Calculated properties

CoAg$_{5}$ in P4/mmm, tetragonal by HSE06 => theoretical electronic band gap 0.00 eV
DyCuW$_{2}$O$_{8}$ in P$\bar{1}$, triclinic by r2SCAN => mean atomic volume 12.8 Å³ per atom
CaMg$_{2}$(PO$_{4}$)$_{2}$ in P$\bar{3}$, trigonal by r2SCAN => root-mean-square displacement of oxygen along the c axis at 298 K 0.113 Å, u$_{rms}$,⊥c(O, 298 K) 0.113 Å
HfTi$_{3}$Al$_{3}$ in P6$_{3}$/m, hexagonal by r2SCAN => formation energy per atom -0.36 eV atom⁻¹